First-principles data

## Sb2AsTe (No. 12)
CHGNet 0.3.0 (machine-learned potential) results
remark: doubtful: it relaxed to a cell whose proportions differ from the given one's by over 8%
unit cell volume: 939.8 Å³
number of formula units Z: 8

## ordered La3GeTe1.5Se0.5 (No. 12)
r2SCAN+rVV10 results
conventional cell volume (24 atoms): 766.1 Å³

## K2TlAs5S9 (No. 1)
r2SCAN+rVV10 results
volume of the conventional unit cell: 450.0 Å³
number of formula units Z: 1
volume per atom: 26.47 Å³

## Ru2AlP (No. 123)
vdW-DF2 results
unit cell volume: 55.82 Å³
number of atoms in the cell: 4
volume per atom: 13.95 Å³

## SrNbPS2 (No. 123)
MS-PBEl results
volume of the unit cell: 115.6 Å³
number of atoms in the cell: 5
volume per atom: 23.12 Å³

## KCoOsP2 (No. 119)
r²SCAN results
cell volume: 191.8 Å³
number of atoms in the cell: 10

## PdO2 (Cmce)
r2SCAN+rVV10 results
cell volume V: 138.2 Å³
number of atoms in the cell: 12
volume per atom: 11.52 Å³

## 4H-zinc monosulfide
SevenNet-l3i5+D3(BJ) (machine-learned potential) results
unit cell volume (Z = 4): 156.1 Å³

## C2P4O4Se3 (No. 15)
rVV10 results
conventional cell volume: 1022 Å³
number of atoms in the cell: 52
volume per atom: 19.66 Å³

## Sr2CaSe3 (No. 164)
PET-OMAD-S (machine-learned potential) results
cell volume V (6 atoms): 169.3 Å³

## ordered In0.5Ga0.5P0.5As0.5 (No. 156)
optB88-vdW results
unit cell volume (12 atoms): 307.4 Å³
volume per atom: 25.61 Å³

## TaZr2CGe2 (No. 156)
PBEsol results
volume of the unit cell (6 atoms): 113.2 Å³

## Mg2Au3Ag4 (C2/m)
EAM (force field) results
volume of the unit cell: 319.6 Å³
number of atoms in the cell: 18

## Eu(H2PO4)2 (No. 1)
r2SCAN+rVV10 results
conventional cell volume: 313.8 Å³
number of atoms in the cell: 30

## Zn2Ge2TeSe (No. 6)
HSE06 results
cell volume: 130.2 Å³
number of formula units Z: 1

## MgCdSe2 (No. 123)
PET-OMAD-S (machine-learned potential) results
unit-cell volume: 85.84 Å³
number of formula units Z: 1

## Ru3Pt (Imm2)
r²SCAN results
cell volume: 111.4 Å³
number of formula units Z: 2

## (SBrF2)(AsF6) (No. 1)
r2SCAN+D4 results
cell volume (Z = 1): 172.5 Å³
volume per atom: 15.68 Å³

## ScAuGe (No. 216)
r²SCAN results
unit cell volume (Z = 4): 242.9 Å³
volume per atom: 20.24 Å³

## K2Ca2AsP (No. 99)
r2SCAN+rVV10 results
unit-cell volume: 190.7 Å³
number of formula units Z: 1

## Zr3Ti2As3 (No. 193)
r²SCAN results
cell volume V: 286.1 Å³
number of atoms in the cell: 16

## Hf4Co2Al5 (P2/m)
r²SCAN results
volume of the conventional unit cell: 190.0 Å³
number of atoms in the cell: 11

## GaScBN3 (No. 156)
PBE results
unit-cell volume: 64.42 Å³
number of atoms in the cell: 6

## Ta5Ir4Pd (No. 123)
r²SCAN results
unit-cell volume: 317.2 Å³
number of formula units Z: 2

## Na2TlSbSe4 (I-42m)
r²SCAN results
unit cell volume (Z = 2): 493.0 Å³

## InTlF6 (R-3)
LDA results
remark: doubtful: it relaxed to a cell whose proportions differ from the given one's by over 8%
unit-cell volume (hexagonal axes, 24 atoms): 329.0 Å³

## ordered CaI1.5Br0.5 (No. 12)
PET-OMat-S (machine-learned potential) results
unit cell volume: 976.6 Å³
number of atoms in the cell: 24
volume per atom: 40.69 Å³

## MnMo2O7 (No. 148)
r2SCAN+U results
unit cell volume (hexagonal axes): 589.2 Å³
number of formula units Z: 3

## ZrMoSb (No. 139)
r²SCAN results
unit cell volume: 254.4 Å³
number of atoms in the cell: 12

## BaAuAgSnGe (No. 5)
HSE06 results
cell volume V (10 atoms): 248.1 Å³
volume per atom: 24.81 Å³

## NbCu3 (No. 225)
r²SCAN results
volume of the conventional unit cell: 210.3 Å³
number of atoms in the cell: 16

## Zr2NiGa3 (No. 8)
r²SCAN results
cell volume (Z = 2): 199.0 Å³